Within r2SCAN+DMFT at 600 K, PbNiO3 [Fd-3m] (double counting: following, bands: r2scan, kelvin: 600) is found to have a percentage of magnetic-ion-derived states at the poorer edge of the DMFT gap E_g, reported as 0 if E_g is zero or set by a wide band of 0.00 %.
Within DFT (r2SCAN), interstitial titanium (Ti_i) diffusion in Si [Fd-3m] (diamond-cubic, charge state +1, unpaired electrons: 3) is found to have a migration barrier in all three dimensions of 1.96 eV.
Within r2SCAN shifted to the HSE06 gap, rhombohedral LaGaO3 [R-3c] is found to have a refractive index at 589 nm (E ⊥ c) of 2.12 and a c-axis refractive index at 589 nm of 2.07.
MnAlCr4S8 [F-43m] was studied in DFT (r2SCAN), where its spontaneous magnetization equals 0.36 T and its spin polarization at the Fermi level equals 90 %.
tetragonal zirconia-structured HfO2 (101) with a Pb (001) overlayer was studied in r2SCAN+rVV10, where its equilibrium interface separation d_eq equals 2.56 Å.
Within hybrid DFT (HSE06), Al2Se3 [P3m1] is found to have a theoretical electronic band gap of 2.15 eV. Measurements on Al2Se3 (α) find a band gap of 3.1 eV.
Within r2SCAN with HSE06 band edges, Ce on Zn's site in ZnBe3Se4 [P-43m] is found to have a ZPL position for hole capture by a center of charge 0 of 2.85 eV, a d_FC (hole capture, initial charge state 0) of 0.56 eV, a vertical emission energy for radiative hole capture by the 0 state of 2.28 eV and an emission FWHM at 300 K for hole capture in charge state 0 of 0.44 eV.
Within DFT (PBEsol), the Ti2Si(100) surface [I4/mcm] (film 12.2 angstroms in thickness) is found to have an electronic density of states near the Fermi level (within about 0.2 eV) of 0.803 states/eV per atom.
SrZnOTe [P63mc] was studied in DFT (r2SCAN), where its average on-site force constant of Sr equals 89 N/m, its average on-site force constant of Zn equals 126 N/m, its average on-site force constant of O equals 132 N/m and its average on-site force constant of Te equals 102 N/m.
Within r2SCAN+U, KCuNiF6 [F-43m] is found to have a highest magnetic moment on any atom of 1.61 μB, a spontaneous magnetization of 0.00 T and an energetic preference for ferromagnetism over the lowest-lying alternative ordering of -303 meV per magnetic atom.
Nb2MoIn [P4/mmm] was studied in DFT (r2SCAN), where its reflectance at 450 nm equals 60 %, its reflectance at 550 nm equals 57 %, its reflectance at 633 nm equals 55 % and its reflectance at 650 nm equals 55 %.
Y2CF2 [P-3m1] was studied in DFT (r2SCAN), where its hull distance equals 0.0 meV per atom, its atomisation energy per atom equals 6.23 eV per atom and its calculated density equals 5.15 g/cm3.
Ag2(BF4)F2 [Pmc21] was studied in DFT (r2SCAN), where its calculated density equals 4.25 g/cm3.
Within DFT (r2SCAN), Nb3AuGa [P213] is found to have a Drude plasma frequency of 2.09 eV, a square root of the mean-square Fermi velocity of 2.81 ×10⁵ m/s and a product of resistivity and mean free path of 32.3 ×10⁻¹⁶ Ω m².
Gd2O2Te [I4/mmm] was studied in hybrid DFT (HSE06), where its theoretical minimum direct band gap equals 2.33 eV.
hexagonal YSi2 (11-20) on a CaZn2As2 (0001) substrate was studied in r2SCAN+rVV10 with HSE06 band edges (remark: this method failed a lab check: a barrier's change between two metals on one substrate), where its n-type Schottky barrier equals 1.07 eV and its p-type Schottky barrier equals 0.15 eV.